Calculated properties

Within hybrid DFT (HSE06), baria (BaO) (No. 129) is found to have a net magnetic moment of 0.00 μB/formula unit.
Within DFT (r2SCAN), YSb3S6 (No. 31) is found to have a net magnetic moment of 0.00 μB/formula unit.
A15 V3Sn was studied in PBE0 (remark: in its own antiferromagnetic order), where its net magnetic moment equals 0.00 μB/formula unit.
Mn2CoIrSi2 (No. 31) was studied in DFT (r2SCAN), where its net magnetic moment equals 7.94 μB/formula unit.
Within DFT (r2SCAN), Cu24PtTi3Mo4Se32 (No. 8) (remark: the magnetic order is undecided) is found to have a net magnetic moment of 1.99 μB/formula unit.
Ti3NbC4 (No. 166) was studied in DFT (r2SCAN), where its net magnetic moment equals 0.00 μB/formula unit.
Within r²SCAN+rVV10, Rb2NaAu3As2 (No. 160) is found to have a net magnetic moment of 0.00 μB/formula unit.
Sc2TeSe2 (No. 71) was studied in HSE06+D3, where its net magnetic moment equals 0.00 μB/formula unit.
Within DFT (r2SCAN), Mg5Co6Al (No. 71) (remark: another spin order may be lower) is found to have a net magnetic moment of 8.22 μB/formula unit.
HfZrTiRh (No. 44) was studied in DFT (r2SCAN), where its net magnetic moment equals 0.00 μB/formula unit.
Hf3Cu3N (Fd-3m) was studied in DFT (r2SCAN), where its net magnetic moment equals 0.00 μB/formula unit.
Within PBEsol+SOC, Co3Ni (No. 59) is found to have a net magnetic moment of 5.46 μB/formula unit.
Th2Rh2In (No. 127) was studied in DFT (PBE), where its net magnetic moment equals 0.00 μB/formula unit.
Within DFT (PBEsol), Pd5Hg2Sn (No. 123) is found to have a net magnetic moment of 0.00 μB/formula unit.
copper(II) titanate (CuTiO3) (No. 2) was studied in sX-LDA, where its net magnetic moment equals 0.00 μB/formula unit.
CrB-type vanadium monoboride (No. 63) was studied in r²SCAN+rVV10, where its net magnetic moment equals 0.00 μB/formula unit.